r²SCAN run on amorphous In₀.₄O₀.₆, Gd dopant on an In site, averaged over sites (remark: the same calculation in HSE06 failed its lab check; a learned potential made the glass) finished: donor level (+/0) above Ev = 0.02 eV
HSE06 run on monoclinic ordered Mg₀.₅Cd₀.₅Te₀.₅S₀.₅ [Pm], +3.6% shear, axes [001] and [010] finished: mean NN distance = 2.573 Å, distance from sulfur to the closest atom in its first coordination shell = 2.458 Å, maximum first-shell bond length around sulfur = 2.696 Å
r²SCAN run on La2Cu4AgSn3 [P-4m2] finished: average QTAIM atomic volume of La = 23.3 Å3, average QTAIM atomic volume of Cu = 16.7 Å3, average QTAIM atomic volume of Ag = 21.1 Å3, average QTAIM atomic volume of Sn = 25.0 Å3
r²SCAN run on trigonal Pt₂Ga₂Al [P3̄m1] finished: shear elastic modulus = 60.1 GPa, E = 160 GPa, Poisson's coefficient ν = 0.33, mass per unit volume = 11.4 g/cm³, incompressibility K = 161 GPa, universal anisotropy factor AU = 0.17